Computed values

Task: estimate the DFT-HSE06 result for a film, in (11-20) orientation, of Cd1 In1 Sb1 Se1 (~9 Å thick, indexed on the ordered crystal's axes).
Answer: ionization energy 5.47 eV

Task: estimate the GLLB-SC result for IrSb3 [Im-3] (on the r2SCAN structure).
Answer: computed Eg^dir 0.13 eV

Task: estimate the r2SCAN+rVV10 result for Ba8N2S [C2/m].
Answer: Ba 5p electron count per atom (filled states) 6.0, occupied Ba 5p band center relative to the Fermi level -14.27 eV, N 2p electron count per atom (filled states) 4.7, occupied N 2p band center relative to the Fermi level -2.13 eV, S 3p electron count per atom (filled states) 5.4 and occupied S 3p band center relative to the Fermi level -3.65 eV

Q: What does r2SCAN+rVV10 give for monoclinic Br2 Nb1 Se2 [#12]?
A: The root-mean-square displacement of bromine atoms along a at 298 K is 0.108 Å, the √⟨u_b²⟩ of Br at 298 K is 0.110 Å and the root-mean-square displacement of bromine along the c axis at 298 K is 0.114 Å.